Mg2Co6C (No. 225) by r²SCAN -> colour CIELAB (L*) 80, colour CIELAB (a*) -1, colour CIELAB (b*) 1, colour CIELAB (C*) 1
Zr2AgGa (No. 225) by r²SCAN -> colour CIELAB (L*) 78, colour CIELAB (a*) 0.00, colour CIELAB (b*) 7, colour CIELAB (C*) 7